Calculated properties

crystal; symmetry; theory; magnetic moment [μB per atom]
LaPd3H (lanthanum palladium hydride); Pm-3m, cubic; DFT (r2SCAN); 0.00
intermetallic LiBa; Pm-3m, cubic; DFT (r2SCAN); 0.00
RbSc2F7 (rubidium scandium fluoride); Cmmm, orthorhombic; r2SCAN+rVV10; 0.00
Cs2PdF4 (cesium palladium fluoride); I4/mmm, tetragonal; r2SCAN+rVV10; 0.00
Li3TcO4 (lithium technetium oxide); I-42m, tetragonal; DFT (r2SCAN); 0.25
Ti3P (titanium phosphide); I-4, tetragonal; r2SCAN+rVV10; 0.00
intermetallic WOs; Cmcm, orthorhombic; DFT-PBE; 0.00
(SCl3)(SO3Cl); P-3, trigonal; r2SCAN+D4; 0.00